DFT results

When InGaAs2 in P3m1 (+2.4% biaxial strain in the (10-10) plane, other dimensions held) is calculated with PET-MAD-S 1.6 (machine-learned potential), the strain energy is 12.84 meV/atom and the average in-plane stress (tensile positive) is 3.159 GPa. We ran PBEsol on Pt9CoMn2 in P-3m1 (remark: not the ground state) and found that its lowest q = 0 optical phonon frequency ν_opt (minus sign if imaginary) is 74.49 1/cm. When CuNH3Cl in I213 is calculated with r2SCAN+rVV10, the n-type DOS effective mass is 0.54 m0, the effective density of states for electrons at T = 300 K is 9.9e+18 per cm³, the splitting between the lowest and second-lowest conduction bands is 0.93 eV, the mh* is 1.5 m0, the DOS effective mass m*_DOS (holes) is 1.4 m0 and the effective valence band density of states (300 K) is 4.2e+19 per cm³. When tetragonal Cu3AsS4 is calculated with r2SCAN+rVV10, the formation energy from the elements is -0.29 eV per atom. Measurements on Cu3AsS4 (phase not stated) find a formation enthalpy of -172.2 kJ/mol, or -0.2231 eV/atom (298 K, EMF). When Ga3IrScY2Ge2(0 1 0) in Amm2 (Y-terminated, with Ge beneath) is calculated with r2SCAN, the work function φ is 3.15 eV. We ran r2SCAN on Ca3Sr2P4 in P21/c and found that its shear modulus of elasticity is 34.4 GPa, its modulus of elasticity is 84.5 GPa, its ν is 0.23, its mass density is 3.10 g cm⁻³, its bulk modulus is 50.9 GPa and its AU is 0.24. When SnLiKTe2 in C2/m is calculated with r2SCAN+rVV10, the E above hull is 42 meV/atom, the atomisation energy per atom is 3.03 eV per atom, the mass density is 4.20 g cm⁻³ and the formation energy with SOC is -0.821 eV per atom. When Mn2Ge(10-10) in P-62m (t_film = 16.7 Å) is calculated with r2SCAN, the theoretical band-gap energy is 0.00 eV.